According to r2SCAN+rVV10, Cmcm ScSi(001) on P41212 TeO2(100) has a shortest distance across of 1.95 Å and an interface dipole of 0.13 eV. At the DFT (PBEsol) level, Ba<sub>2</sub>LuVO<sub>6</sub> (space group Fm-3m) shows a mean electronic relative permittivity of 6.372, a mean lattice thermal conductivity at 300 K of 4.497 W/(m K), a mean lattice thermal conductivity at 300 K with a single isotope of each element of 4.503 W/(m K), a long-wavelength refractive index (mean over directions) of 2.524 and a birefringence (extraordinary less ordinary index) of 0.000. At the DFT-LDA level, HgCd<sub>2</sub>SSe<sub>2</sub> (space group P3m1) shows a density of states within about 0.2 eV of the Fermi level of 0.388 states/eV per atom. At the r2SCAN meta-GGA level, Ca<sub>4</sub>Rh<sub>7</sub>P<sub>6</sub> (space group Im-3m) shows a mean Bader basin volume (Ca) of 11.3 Å³, a mean Bader basin volume (Rh) of 17.0 Å³ and a mean Bader basin volume (P) of 17.5 Å³. At the SG4 level, Ti<sub>2</sub>Ta<sub>5</sub> (space group I4/mmm) shows a density of states within about 0.2 eV of the Fermi level of 1.645 states/eV per atom. According to HSE06 hybrid DFT, VMn<sub>2</sub>GaO<sub>6</sub> (space group R3) (-0.8% isotropic strain within the (0001) plane) has a net magnetic moment of 1.00 μB per atom. According to r2SCAN meta-GGA, a TiSi/Si (111) Schottky contact, with Sr segregated at the interface has an interface energy of 1.22 J/m². At the r2SCAN meta-GGA level, Mn<sub>2</sub>Rh<sub>5</sub>SnB<sub>2</sub> (space group P4/mbm) shows a nearest neighbours (Rh–B) of 2.14 Å, a nearest neighbours (Rh–Sn) of 2.66 Å and a nearest neighbours (Mn–B) of 2.70 Å. According to DFT (PBEsol), Zn<sub>2</sub>WMoN<sub>4</sub> (space group P-6m2) has a volume of 9.7 Å³ per atom. At the r2SCAN meta-GGA level, MgZnSi<sub>2</sub>As<sub>4</sub> (space group I-4) (at T = 600 K) shows a lattice thermal conductivity within one 100 nm grain (a) of 3.9 W/(m K), a lattice thermal conductivity within one 100 nm grain (b) of 3.9 W/(m K) and a lattice thermal conductivity within one 100 nm grain (c) of 3.5 W/(m K). At the r2SCAN meta-GGA level, tetragonal Al2GaInSb4 (space group #115) (at a pressure of 2 GPa) (remark: doubtful: the pseudopotential, basis or grid may have caused an error) shows a lowest optical phonon at the zone centre (negative if imaginary) of 42.26 cm⁻¹. According to r2SCAN meta-GGA, the (110) surface of Bi2MgO6 (space group P42/mnm) (remark: may be polar) has a surface energy of 1.10 J/m². At the r2SCAN+SOC level, p-type carriers in monoclinic silver antimony sulfide (space group C2/c) shows a highest power factor over relaxation time (300 K) of 18 ×10¹⁰ W/(m K² s), a highest power factor over relaxation time (600 K) of 31 ×10¹⁰ W/(m K² s) and a highest power factor over relaxation time (900 K) of 37 ×10¹⁰ W/(m K² s). At the r2SCAN meta-GGA level, Ba5(AsO4)3Cl (space group P63/m) shows a mean Bader charge (Ba) of 1.66 e, a mean Bader charge (As) of 2.77 e, a mean Bader charge (O) of -1.31 e and a mean Bader charge (Cl) of -0.82 e. According to HSE06+SOC, holes in Mg3TiO2(BO3)2 (space group Pmc21) (remark: The holes are so heavy that they may hop rather than move in bands, which the calculation assumes) has a Seebeck coefficient at 600 K (doping 1e+18 per cm³) of 833 μV/K, a Seebeck coefficient at 600 K (doping 1e+19 per cm³) of 635 μV/K, a Seebeck coefficient at 600 K (doping 1e+20 per cm³) of 436 μV/K and a Seebeck coefficient at 600 K (doping 1e+21 per cm³) of 236 μV/K. At the r2SCAN meta-GGA level, Zr<sub>3</sub>N<sub>2</sub>(11-23) (space group R-3c) shows a work function of 3.61 eV. According to r2SCAN+rVV10 shifted to the HSE06 gap, C<sub>10</sub>H<sub>10</sub>Cl<sub>2</sub> (space group P2<sub>1</sub>) has a refractive index at long wavelengths of 1.78, an electronic permittivity of 3.17, a refractive index at 589 nm of 1.82, a birefringence at long wavelengths of 0.075, a birefringence at 589 nm of 0.093 and a Abbe number of 28. According to r2SCAN meta-GGA, CaIrPt (space group Imma) has a formation energy of -0.78 eV per atom. According to r2SCAN with HSE06 band edges, Li on Ca's site in CaCuSb (space group P63/mmc) has a transition level above valence band (0/-1) of 0.01 eV and a transition level below conduction band (0/-1) of 0.29 eV. According to r2SCAN+rVV10, RuPd3P5 (space group C2/c) has a theoretical band gap of 0.00 eV. According to r2SCAN+rVV10, a Pd (111)/Fe2P-structured Pd<sub>2</sub>Si (11−21) stack (remark: this method failed its lab check) has a work of separation of 3.82 J/m², a work of adhesion (at most twice the metal's surface energy) of 3.78 J/m² and a contact angle of 0 degrees. According to HSE06 hybrid DFT, CsRbCa<sub>2</sub>Sb<sub>2</sub> (space group P4mm) has a theoretical smallest direct gap of 2.280 eV. According to the study of a defect (r2SCAN, against HSE06's band edges), the F<sub>i</sub> defect in α-gallium nitride has a defect's formation energy in mid-gap, under the growth that favours it of 4.03 eV and an interstitial's formation energy in mid-gap, from its element of 0.25 eV. According to HSE06 hybrid DFT, interstitial K in bixbyite In2O3 (space group Ia-3) has a transition level above valence band (+1/0) of 2.57 eV and a transition level below conduction band (+1/0) of 0.03 eV.